B$_2$FeMn$_2$ (P4/mbm) by PBEsol => N(E) within ~0.4 eV of E$_F$ 0.824 states/eV per atom, near-E$_F$ spin polarization 14.26 %, largest local spin magnetic moment μ$_{spin}$ 1.538 μ_B